Simulation summary

r²SCAN predicts that cubic ReV (Pm-3m, no. 221) has a Re(ε) at 633 nm of 6.9 and an imaginary part of the dielectric function at 633 nm of 24. r²SCAN gives orthorhombic GeNb$_5$ (Cmmm, no. 65) a Re(ε) at 633 nm of -6.1 and an imaginary part of the dielectric function at 633 nm of 27. r²SCAN predicts that tetragonal In$_5$ScSr$_4$ (P4/mmm, no. 123) has a Re(ε) at 633 nm of -6.7 and an imaginary part of the dielectric function at 633 nm of 15. r²SCAN predicts that Ni2RuPt (P4/mmm) has a Re(ε) at 633 nm of -26 and an imaginary part of the dielectric function at 633 nm of 28.